Calculated properties

formula; space group; theory; result
Si4 Sn1; Imm2; CHGNet 0.3.0 (machine-learned potential); "volume of the unit cell 463.7 Å³; number of formula units Z 4"
PZT 50/50 (Pb2ZrTiO6); P4/mmm; WC; "unit-cell volume 131.5 Å³; number of atoms in the cell 10"
Cd1 Hg2 Te3; Cmc2_1; DFT-r2SCAN; cell volume V (24 atoms) 850.7 Å³
alpha-Sr2VO4; I4/mmm; PET-OMat-S (machine-learned potential); unit-cell volume (14 atoms) 193.9 Å³
Ni1 Pt2 Zr1; I4/mmm; DFT-PBEsol; "cell volume (8 atoms) 120.4 Å³; volume per atom 15.05 Å³"
Hf3Mn2Ag; P4/mmm; DFT-PBEsol; conventional cell volume (6 atoms) 99.33 Å³
Cr4 Mo1 N3; P6_3/mmc; DFT-r2SCAN; "cell volume (16 atoms) 168.8 Å³; volume per atom 10.55 Å³"
Al1 La2 Ru2; C2/c; DFT-r2SCAN; "unit-cell volume 444.8 Å³; number of formula units Z 4"
KTlMnF6; P-31c; r2SCAN+U; "cell volume V (Z = 2) 316.3 Å³; volume per atom 17.57 Å³"
Al3 Ga1 Rh4; P4/mmm; DFT-r2SCAN; "unit cell volume 106.2 Å³; number of formula units Z 1"
ZnTaVO6; Cm; DFT-PBEsol; unit-cell volume (Z = 2) 207.6 Å³
In32 Pb1 S31 Sn8; R3; DFT-r2SCAN; "volume of the conventional unit cell (hexagonal axes) 5959 Å³; number of atoms in the cell 216"
Co1 Fe2 Pt1; Pmmm; SevenNet-0 (machine-learned potential); "volume of the conventional unit cell (Z = 1) 49.19 Å³; volume per atom 12.30 Å³"
ScTaZn4; P63mc; DFT-PBEsol; "cell volume (Z = 2) 182.0 Å³; volume per atom 15.17 Å³"
Ca1 O6 Sr1 Zr2; I-42m; MACE-MPA-0 (machine-learned potential); "unit cell volume 280.4 Å³; number of formula units Z 2"
Au1 C1 Cl1 O1; Cmcm; HSE06+D3; "unit cell volume 342.2 Å³; number of formula units Z 4"
V4NiPd; P2/m; DFT-r2SCAN; "unit-cell volume (6 atoms) 77.53 Å³; volume per atom 12.92 Å³"
AuZn; R-3m; DFT-PBEsol; "unit cell volume (hexagonal axes) 93.62 Å³; number of atoms in the cell 6"
K2 Na1 S3 Sb1 Se1; Pnma; r2SCAN+rVV10; cell volume V (32 atoms) 923.2 Å³
Pt3SnP; P4mm; DFT-PBEsol; cell volume V (5 atoms) 89.10 Å³
Ge2 Sr5; C2/c; DFT-r2SCAN; "unit cell volume (Z = 4) 1066 Å³; volume per atom 38.06 Å³"
As4 Si11; P-4m2; DFT-r2SCAN; unit cell volume (15 atoms) 314.4 Å³
B6 Ca3 Rh8; Fmmm; DFT-PBE; unit cell volume (Z = 4) 924.8 Å³
Fe9MoO16; P3m1; r2SCAN+U; unit-cell volume (26 atoms) 285.2 Å³
Ga2 Ge2 O5; P-3m1; DFT (LDA); "unit cell volume (Z = 1) 102.2 Å³; volume per atom 11.35 Å³"
rock salt yttrium nitride; Fm-3m; PET-OMAD-S (machine-learned potential); "cell volume 114.4 Å³; number of atoms in the cell 8"
O5 Ta1 V1; P2_1/m; DFT-r2SCAN; "unit-cell volume (Z = 2) 180.6 Å³; volume per atom 12.90 Å³"
cadmium germanium nitride (CdGeN2); I-42d; WC; volume of the unit cell (16 atoms) 211.7 Å³
Co1 Ir1 Ru1 Si6; I4mm; MACE-MPA-0 (machine-learned potential); "cell volume 261.4 Å³; number of atoms in the cell 18; volume per atom 14.52 Å³"
Co1 Ge1 Na2 O4; Pmn2_1; SevenNet-l3i5 (machine-learned potential); unit-cell volume (Z = 2) 221.0 Å³
Ge1 Sn1; Cm; SevenNet-0 (machine-learned potential); "cell volume V 600.4 Å³; number of formula units Z 10"
BiAl3O6; Cm; SevenNet-l3i5 (machine-learned potential); unit cell volume (Z = 2) 243.3 Å³